First-principles data

Compound	Space group	Method	Calculated offset of the absorption onset above the band gap [eV]	Direct absorption onset at α = 10 μm⁻¹ [eV]	589 nm absorption coefficient due to k-conserving transitions [per μm]	Limiting efficiency of a 0.5-micrometre-thick solar cell based on the direct absorption spectrum [%]
HgIn2Te2Se2	P1	r²SCAN+rVV10 shifted to the HSE06 gap	0.11	2.32	6.1	29.8